Simulation summary

1. MgPd14Ga [P4/mmm, No. 123]: DFT (r2SCAN) interband ε2 (0.5 eV) 99, interband ε2 (0.75 eV) 68, interband ε2 (1 eV) 51, interband ε2 (1.25 eV) 35, interband ε2 (1.5 eV) 27, interband ε2 (2 eV) 18